First-principles data

## MnO6PaRa2 (I4/mmm)
r2SCAN+U results
formation energy: -3.2 eV/atom